Simulation summary

## MgZnO2 (I4_1/amd, No. 141)
r²SCAN results
magnetic moment per formula unit: 0.00 μB

## Ag12TcAs3Se16 (Cm)
r2SCAN+rVV10 results
remark: the magnetic order is undecided
magnetic moment per formula unit: 2.00 μB

## Nb4Ti4Ru4Al3Ga (P-43m, No. 215)
PBEsol results
remark: another spin order may be lower
magnetic moment: 6.02 μB/formula unit

## NbMoNi3Si (P63mc)
r²SCAN results
total spin moment: 2.36 μB/formula unit

## Ba3GeN3H (P-6m2, No. 187)
HSE06 results
total spin moment: 0.00 μB per formula unit

## β-Mg2V2O7
r²SCAN results
net moment: 0.00 μB/formula unit

## CoCu3Al2 (R-3m)
PBEsol results
remark: another spin order may be lower
net magnetic moment: 0.87 μB per formula unit

## Na4RuIrO6 (C2)
PBEsol results
remark: another spin order may be lower
total magnetic moment: 2.97 μB/formula unit

## BaCaSi (P4/nmm, No. 129)
rev-vdW-DF2 results
net magnetic moment: 0.00 μB per formula unit

## Heusler Ni2TiIn
optB86b-vdW results
net magnetic moment: 0.00 μB/formula unit

## CrNbO4 (I41md)
PBE+U results
remark: other calculations of this phase find no net moment
magnetic moment per formula unit: 3.0 μB

## Hg8Cd3RhTe8S4 (Cm, No. 8)
r2SCAN+rVV10 results
total spin moment: 0.00 μB/formula unit

## MgBeSi2N4 (Pc, No. 7)
r²SCAN results
magnetic moment: 0.00 μB/formula unit

## Nb3Te4 (P6_3/m, No. 176)
r²SCAN results
net moment m per formula unit: 0.00 Bohr magnetons

## MnBi2Se2Te2 (R3m, No. 160)
r2SCAN+rVV10 results
remark: another spin order may be lower
magnetic moment: 5.00 μB/formula unit

## La3CuSiTe7 (P6_3, No. 173)
r²SCAN results
magnetic moment per formula unit: 0.00 μB

## H3SiAsO6 (P63)
r2SCAN+rVV10 results
magnetic moment per formula unit: 0.00 μB

## RbTh2(AsO4)3 (C2/c, No. 15)
r²SCAN results
total magnetic moment per formula unit: 0.00 μB

## Sc3Ni8Si4 (Fm-3m, No. 225)
r²SCAN results
magnetic moment: 0.00 μB/formula unit

## SmCuO2 (R-3m)
PBEsol results
remark: other calculations of this phase find no net moment
total magnetic moment: 5.0 μB per formula unit

## Pd3Te2Se6 (R-3, No. 148)
r²SCAN results
total magnetic moment: 0.00 μB per formula unit

## Cu2In2Se3S (C2)
r²SCAN results
total spin moment: 0.00 μB per formula unit

## Ti2Ga (P6_3/mmc, No. 194)
PBE0 results
total spin moment per formula unit: 0.92 μB

## LiCaYMg3N4 (P1)
r²SCAN results
total spin moment: 0.00 μB/formula unit